Simulation summary

When half-Heusler ErNiSb is calculated with r2SCAN, the Er root mean square displacement (1D RMSD) at 0 K is 0.031 Å, the Ni root mean square displacement (1D RMSD) at 0 K is 0.043 Å and the Sb root mean square displacement (1D RMSD) at 0 K is 0.033 Å.
When Ba2PSbSn (P2_1/m, #11) is calculated with r2SCAN+rVV10 shifted to the HSE06 gap, the calculated absorption onset energy minus bandgap is 0.62 eV, the direct-transition absorption onset at α = 10 × 10⁴ cm⁻¹ is 1.64 eV, the direct absorption coefficient at 589 nm is 20 per μm and the ideal solar cell efficiency for a 0.5 μm thick absorber with direct absorption only is 2.0 %.
When BaMo2NiO8 (R-3, #148) (calculated at 300 K) is calculated with r2SCAN+U, the lattice thermal conductivity along the a axis within a single 100 nm grain is 1.7 W m⁻¹ K⁻¹, the intragrain lattice thermal conductivity along b for a grain size of 100 nm is 1.7 W m⁻¹ K⁻¹ and the lattice thermal conductivity along the c axis within a single 100 nm grain is 1.1 W m⁻¹ K⁻¹.
When Ni4P2Tb (P4_2/mnm, #136) is calculated with r2SCAN, the Vzz at the Ni nucleus is -1.63 ×10²¹ V/m², the EFG asymmetry parameter η at the Ni site is 0.20, the abs(CQ) for Ni is 6.39 MHz, the highest Ni NQR frequency is 3.22 MHz, the Vzz at the P nucleus is 2.67 ×10²¹ V/m² and the EFG asymmetry parameter η at the P site is 0.77.
When amorphous Si11Sb17Te50.4S21.6 (at.%) is calculated with r2SCAN+D3 (remark: a learned potential made the glass), the formation energy is -0.141 eV atom⁻¹.
When EuO5Se2 (P-1, #2) is calculated with r2SCAN, the net magnetic moment μ is 0.00 Bohr magnetons per atom.
We ran r2SCAN+rVV10 on As2Sr3 (I-42d, #122) and found that its distance to the convex hull is 15 meV per atom, its E_coh is 3.73 eV atom⁻¹ and its crystal density is 4.29 g/cm3.
When IrNbPdTa (Pmmm, #47) is calculated with r2SCAN, the mean Bader charge on tantalum atoms is 1.13 e, the mean Bader charge on niobium atoms is 1.06 e, the mean Bader charge on iridium atoms is -1.35 e and the mean Bader charge on palladium atoms is -0.84 e.